[r²SCAN, quasi-harmonic to first order, at constant pressure, with the electrons' part, if any] calcium orthovanadate (Ca3V2O8) (C2/c, No. 15): heat capacity at constant pressure at 300 K (r2SCAN) = 251 J/(mol K) [experiment: Ca3V2O8 (R3c): heat capacity 60.29 cal/(mol K) (298 K)]
[r²SCAN+rVV10] BaSb4Sn3 (Pnma, No. 62): energy above the hull (EAH) = 0.0 meV/atom, energy of cohesion = 3.35 eV/atom, electronic density of states at the Fermi level N(EF) = 0.03 per eV per atom, band value of the electronic specific heat coefficient = 0.56 mJ/(mol K²), theoretical density = 6.03 g/cm3, ΔEf with SOC = -0.373 eV/atom
[r2SCAN] CuHfZr4 (P4/mmm, No. 123): energy above the hull (EAH) = 61 meV/atom, energy of cohesion = 5.52 eV/atom, electronic density of states at the Fermi level N(EF) = 1.12 per eV per atom, band value of the electronic specific heat coefficient = 15.90 mJ/(mol K²), theoretical density = 7.95 g/cm3, ΔEf with SOC = -0.020 eV/atom
[r2SCAN] C3Ga3Mn4Mo2 (C2/c, No. 15): energy above the hull (EAH) = 45 meV/atom, energy of cohesion = 4.77 eV/atom, electronic density of states at the Fermi level N(EF) = 0.37 per eV per atom, band value of the electronic specific heat coefficient = 10.4 mJ/(mol K²), theoretical density = 7.38 g/cm3
[r2SCAN] Ge3N3Ta2V4 (C2/c, No. 15): energy above the hull (EAH) = 118 meV/atom, energy of cohesion = 5.79 eV/atom, electronic density of states at the Fermi level N(EF) = 0.51 per eV per atom, band value of the electronic specific heat coefficient = 14.5 mJ/(mol K²), theoretical density = 9.18 g/cm3, ΔEf with SOC = -0.741 eV/atom
[PET-OMat, harmonic, on a structure that the potential relaxed and DFT didn't] La2Sb3V5 (Amm2, No. 38): upper edge divided by lower edge of the lowest-frequency gap in the phonon spectrum computed with a machine-learning force field (1 without a gap) = 1, vibrational zero-point energy calculated with a machine learning force field = 28.9 meV/atom, vibrational contribution to the entropy at T = 298 K (ML potential) = 363 J/(mol K)
[r2SCAN] NiPt2Sn8 (P-1, No. 2): energy above the hull (EAH) = 109 meV/atom, energy of cohesion = 4.00 eV/atom, electronic density of states at the Fermi level N(EF) = 0.35 per eV per atom, band value of the electronic specific heat coefficient = 9.1 mJ/(mol K²), theoretical density = 9.11 g/cm3, ΔEf with SOC = -0.153 eV/atom
[r2SCAN] TiPd6Ag (P4/mmm): energy above the hull (EAH) = 18 meV/atom, energy of cohesion = 4.39 eV/atom, electronic density of states at the Fermi level N(EF) = 0.83 per eV per atom, band value of the electronic specific heat coefficient = 15.68 mJ/(mol K²), theoretical density = 10.9 g/cm3
[PBEsol+DMFT] Pd5S (C2/m, No. 12): electronic heat capacity coefficient = 12.150 mJ/(mol K²)
[PBEsol+DMFT at 600 K with a fixed double counting] AlCoSi (P2_1/m, No. 11): smaller of the magnetic-ion shares of the valence and conduction band edge states in DMFT, taken as 0 when no gap exists or a wide band sets it = 0.00 %, electronic heat capacity coefficient by DMFT = 4.23 mJ/(mol K²)
[r2SCAN] Cu15Ge4 (I-43d, No. 220): energy above the hull (EAH) = 15 meV/atom, energy of cohesion = 3.88 eV/atom, electronic density of states at the Fermi level N(EF) = 0.19 per eV per atom, band value of the electronic specific heat coefficient = 8.6 mJ/(mol K²), theoretical density = 8.84 g/cm3
[r2SCAN] FeSTe (Pmn2_1, No. 31): vibrational entropy at 50 K = 3.6 J/(mol K), vibrational entropy at 100 K = 18.0 J/(mol K), vibrational entropy at 200 K = 50.7 J/(mol K), vibrational entropy at 298 K = 75.9 J/(mol K), vibrational entropy at 600 K = 125.1 J/(mol K), vibrational entropy at 1000 K = 162.6 J/(mol K)
[r²SCAN+rVV10] CsInTe3Y (P2_1/m, No. 11): energy above the hull (EAH) = 67 meV/atom, energy of cohesion = 3.74 eV/atom, electronic density of states at the Fermi level N(EF) = 0.37 per eV per atom, band value of the electronic specific heat coefficient = 5.28 mJ/(mol K²), theoretical density = 5.18 g/cm3, ΔEf with SOC = -1.192 eV/atom
[r2SCAN] Ca5Sn3 (I4/mcm, No. 140): energy above the hull (EAH) = 6 meV/atom, energy of cohesion = 3.28 eV/atom, electronic density of states at the Fermi level N(EF) = 0.25 per eV per atom, band value of the electronic specific heat coefficient = 4.72 mJ/(mol K²), theoretical density = 3.61 g/cm3, ΔEf with SOC = -0.758 eV/atom
[r2SCAN] zabuyelite (lithium carbonate) (Li2CO3) (C2/c, No. 15): constant-volume heat capacity at 50 K = 10.8 J/(mol K), constant-volume heat capacity at 100 K = 33.6 J/(mol K), constant-volume heat capacity at 200 K = 69.0 J/(mol K), constant-volume heat capacity at 298 K = 91.2 J/(mol K), constant-volume heat capacity at 600 K = 124.2 J/(mol K), constant-volume heat capacity at 1000 K = 138.6 J/(mol K) [experiment: heat capacity 23.28 cal/(mol K) (single crystal, 298 K)]
[r2SCAN] Ga5RhSc (P4/mmm, No. 123): energy above the hull (EAH) = 0.0 meV/atom, energy of cohesion = 3.96 eV/atom, electronic density of states at the Fermi level N(EF) = 0.26 per eV per atom, band value of the electronic specific heat coefficient = 4.34 mJ/(mol K²), theoretical density = 7.01 g/cm3
[r2SCAN] Cu3N3Ti4Zr2 (C2/c, No. 15): energy above the hull (EAH) = 46 meV/atom, energy of cohesion = 5.76 eV/atom, electronic density of states at the Fermi level N(EF) = 0.62 per eV per atom, band value of the electronic specific heat coefficient = 17.5 mJ/(mol K²), theoretical density = 6.48 g/cm3
[r²SCAN+rVV10] As3Ge2Si (C2/m, No. 12): constant-volume heat capacity at 50 K = 38.4 J/(mol K), constant-volume heat capacity at 100 K = 81.6 J/(mol K), constant-volume heat capacity at 200 K = 122.4 J/(mol K), constant-volume heat capacity at 298 K = 135.6 J/(mol K), constant-volume heat capacity at 600 K = 145.8 J/(mol K), constant-volume heat capacity at 1000 K = 148.2 J/(mol K)
[r2SCAN] CaMg11Al (C2/m): energy above the hull (EAH) = 29 meV/atom, energy of cohesion = 1.91 eV/atom, electronic density of states at the Fermi level N(EF) = 0.39 per eV per atom, band value of the electronic specific heat coefficient = 12.0 mJ/(mol K²), theoretical density = 1.81 g/cm3
[r2SCAN] AuSb2 with Sn on 3 of 16 Sb sites: volume change relative to the constituent elements = -4.46 %, ΔHf = -0.0924 eV/atom, reaction energy for formation from competing phases = -0.0068 eV/atom
[r2SCAN] Hf3Pd (P4/mmm, No. 123): energy above the hull (EAH) = 42 meV/atom, energy of cohesion = 6.14 eV/atom, electronic density of states at the Fermi level N(EF) = 0.87 per eV per atom, band value of the electronic specific heat coefficient = 8.20 mJ/(mol K²), theoretical density = 13.37 g/cm3, ΔEf with SOC = -0.344 eV/atom
[r2SCAN] disodium cyanamide (Na2CN2) (C2/m, No. 12): vibrational entropy at 50 K = 5.5 J/(mol K), vibrational entropy at 100 K = 26.5 J/(mol K), vibrational entropy at 200 K = 71.5 J/(mol K), vibrational entropy at 298 K = 106.0 J/(mol K), vibrational entropy at 600 K = 176.5 J/(mol K), vibrational entropy at 1000 K = 234.0 J/(mol K)
[r2SCAN] MgPt5Zn2 (I4/mmm, No. 139): energy above the hull (EAH) = 24 meV/atom, energy of cohesion = 4.74 eV/atom, electronic density of states at the Fermi level N(EF) = 0.45 per eV per atom, band value of the electronic specific heat coefficient = 8.48 mJ/(mol K²), theoretical density = 15.94 g/cm3, ΔEf with SOC = -0.575 eV/atom
[r2SCAN] C3Pt2Ti5 (R-3m, No. 166): energy above the hull (EAH) = 59 meV/atom, energy of cohesion = 6.70 eV/atom, electronic density of states at the Fermi level N(EF) = 0.67 per eV per atom, band value of the electronic specific heat coefficient = 15.9 mJ/(mol K²), theoretical density = 8.83 g/cm3, ΔEf with SOC = -0.931 eV/atom